| crystal | symmetry | theory | bulk modulus B [GPa] |
|---|---|---|---|
| Re3Co | Pmmn | r2SCAN | 354 |